DFT results

r²SCAN+rVV10 predicts that SiO2(100) [P4_12_12] on a cubic SrZrO3(110) substrate has a shortest distance across the interface of 1.60 Å.
r²SCAN predicts that Zn4O3S in Pmn2_1 has an E_f of -1.43 eV per atom.
r²SCAN+rVV10 gives I41/amd HfSiO4(110) on Pm-3m BaSnO3(100) a work of separation of 1.09 J/m², a shortest distance across the interface of 2.00 Å and a dipole-induced potential shift at the interface of 1.63 eV.
r²SCAN with HSE06 band edges predicts that substitutional antimony on the tin site (Sb_Sn) in wurtz-stannite Cu2CdSnS4 has a zero-phonon transition energy for hole capture by the q = 0 defect of 0.68 eV, a Franck–Condon shift for hole capture at charge 0 of 0.20 eV, a mean phonon energy ħω for hole capture at q = 0 of 28 meV, a S (Huang–Rhys, lower bound) for h⁺ capture at q = 0 of 7.1, a classical hole capture barrier (q = 0) of 0.29 eV and an E_em (radiative h⁺ capture, initial charge 0) of 0.48 eV.
HSE06 + SOC gives electron carriers in BaZn2Sb2 in Pnma a S (600 K, doping 1e+18 cm⁻³) of -61 uV/K, a S (600 K, doping 1e+19 cm⁻³) of -110 uV/K and a S (600 K, doping 1e+20 cm⁻³) of -109 uV/K.
r²SCAN gives TmWO4Cl in P-1 (at 600 K) a κ_lat (a axis) of 1.3 W/(m·K), a phonon thermal conductivity along b of 1.5 W/(m·K) and a phonon thermal conductivity parallel to c of 1.4 W/(m·K).
r²SCAN gives the 119Sn Mössbauer spectrum of Cu2CoSnS4 in I-42m a Sn isomer shift relative to CaSnO3 or SnO2 of 1.71 mm/s, a Sn quadrupole splitting of -0.14 mm/s, a tin electric field gradient (V_zz) of 1.71 ×10²¹ V/m² and a (V_xx − V_yy)/V_zz at the Sn site of 0.06.
PET-OMat-S (machine-learned potential) gives Zr4HfTaMo2C8 in C2/m ((001)-plane biaxial strain: +2%) an elastic strain energy of 14.41 meV per atom and an average in-plane stress (tensile positive) of 9.546 GPa.
r²SCAN+rVV10 predicts that SnNSe in P21/c has an E_f of -0.26 eV per atom.
r²SCAN gives Sc4RuCu2In in R-3m a color coordinate L* of 73, an a* of -2, a color parameter b* of -1 and a C* (CIELAB color) of 2.
r²SCAN+U predicts that CsMnPuF6 in P312 has an E_above_hull of 126 meV per atom, a calculated density of 4.60 g cm⁻³ and a formation energy with SOC of -3.410 eV per atom.
HSE gives Ca2Al2Sn2O9 in Pbcn an electronic part of the relative permittivity (ε_el) of 3.25, a refractive index n of 1.80, a birefringence Δn of 0.054, a sub-bandgap reflectance of 0.082 and an electronic dipole polarizability of 18.9 Å³ per formula unit.
r²SCAN gives the (11-24) surface of SrAgSb in P63/mmc a surface formation energy of 0.67 J/m².
r²SCAN gives AcO(NO3) in Pmmn a ΔE(VB1–VB2) of 0.00 eV.
r²SCAN + SOC gives electron carriers in Ba2GeTe2Se2 in P2_1/m (remark: The undoped crystal's own electrons and holes change the coefficient by 10 μV/K or more up to 10¹⁸ per cm³ at 900 K, and the second set's often at heavier doping and lower temperature too. Those values hang on the gap, and on giving electrons and holes the same relaxation time. r2SCAN usually makes a gap too narrow. HSE06 gives these bands a gap of 1.42 eV) a S (300 K, doping 1e+18 cm⁻³) of -532 uV/K, a S (300 K, doping 1e+19 cm⁻³) of -334 uV/K, a S (300 K, doping 1e+20 cm⁻³) of -140 uV/K and a S (300 K, doping 1e+21 cm⁻³) of -26 uV/K.
r²SCAN predicts that V2CrFe in Fm-3m (remark: doubtful: a missing or small moment may come from starting with too little spin, or none) has a stiffness matrix element C44 of 87.03 GPa.
r²SCAN, from the optical spectrum gives Mo4N3 in Imm2 a conduction-electron plasma energy of 4.24 eV.
GGA-PBEsol predicts that PbO2 in I4_1/amd has a bulk modulus B_0 of 105 GPa. Experimentally, PbO2 (III) has a bulk modulus of 223 GPa.
WC gives PdSi2 in I4/mcm (on the lattice of CoSi2) a theoretical band gap E_g of 0.00 eV.
r²SCAN+rVV10 with HSE06 band edges predicts that interstitial Ti in zinc-blende CdTe in F-43m (remark: further charges may be stable) has a (3+/2+) thermodynamic transition level above the valence band edge of 0.21 eV, a (3+/2+) thermodynamic transition level below the conduction band edge of 1.36 eV, a (2+/1+) thermodynamic transition level above the valence band edge of 0.97 eV and a (2+/1+) thermodynamic transition level below the conduction band edge of 0.60 eV.
r²SCAN with HSE06 band edges predicts that substitutional nitrogen on the oxygen site (N_O) in Cs2C2O4 in P2_1/c (4e (0.23, 0.05, 0.33)) has a (1+/0) thermodynamic transition level above the valence band edge of 2.98 eV, a donor ionization energy (1+/0) of 2.93 eV, an acceptor ionization energy (0/1-) of 3.13 eV and a (0/1-) thermodynamic transition level below the conduction band edge of 2.79 eV.
r²SCAN gives Y6ON5 in C2/m a plasma frequency of 3.92 eV, a root mean square (RMS) electron velocity on the Fermi surface of 8.13 ×10⁵ m/s, an interconnect figure of merit ρλ of 26.2 ×10⁻¹⁶ Ω m², a ħω_p,min of 3.83 eV, a maximum Drude plasma frequency of 4.06 eV and a resistivity scaling figure of merit ρλ for the best axis of 24.5 ×10⁻¹⁶ Ω m².
r²SCAN gives cubic NaWO3 a bulk modulus B_0 of 231 GPa.
r²SCAN predicts that La5MgIn4 in P4/mmm has a La 5d partial density of states at the Fermi level per eV per La atom of 0.98, a La 4f partial density of states at the Fermi level per eV per La atom of 0.092, an In 5s partial density of states at the Fermi level per eV per In atom of 0.041 and an In 5p partial density of states at the Fermi level per eV per In atom of 0.36.
r²SCAN gives Li3Pu3SnS8 in R-3m a cell volume per atom of 22.4 Å3/atom.
HISS predicts that NiInCu2 in I-4m2 has a theoretical band gap E_g of 0.00 eV.
r²SCAN with HSE06 band edges gives substitutional carbon on the phosphorus site (C_P) in MgP2 in P4_32_12 (site multiplicity 8, Wyckoff letter b, coordinates 0.02, 0.02, 0.63) a (1+/0) thermodynamic transition level above the valence band edge of 0.38 eV, a donor ionization energy (1+/0) of 1.77 eV, an acceptor ionization energy (0/1-) of 1.01 eV and a (0/1-) thermodynamic transition level below the conduction band edge of 1.15 eV.
r²SCAN gives a (10-12)-oriented Sc4C surface in P-3m1 (outermost layer half a layer of C, subsurface Sc) a work function of 3.03 eV.
r²SCAN predicts that SrLaGa2 in P21/m has an absorptive part of the interband relative permittivity at 0.5 eV of 38, an absorptive part of the interband relative permittivity at 0.75 eV of 34, an absorptive part of the interband relative permittivity at 1 eV of 22, an absorptive part of the interband relative permittivity at 1.25 eV of 18, an absorptive part of the interband relative permittivity at 1.5 eV of 19 and an absorptive part of the interband relative permittivity at 2 eV of 16.
r²SCAN+rVV10 gives PaOI2 in R3m (300 K) a κ_L of 6.7 W/(m·K), a lattice thermal conductivity κ_l in the absence of isotopic disorder of 6.7 W/(m·K), a κ_lat (grain size 100 nm) of 4.6 W/(m·K), a lattice contribution to the thermal diffusivity of 4.7 mm²/s, a volumetric heat capacity at constant volume of 1.43 MJ/(m³ K) and an anharmonic phonon linewidth as a percentage of phonon frequency (weighted by heat capacity) of 0.80.
MACE-MPA-0 (machine-learned potential) gives CaBiPO6 in P312 a lowest zone-centre optic mode frequency (negative when imaginary) of 93.91 cm^-1.
isotropic Eliashberg theory in r²SCAN predicts that Ti3VN3 in Cm (spin-orbit: if heavy) has an isotropic Eliashberg T_c (r2SCAN, SOC-corrected where applicable) of 0.6 K.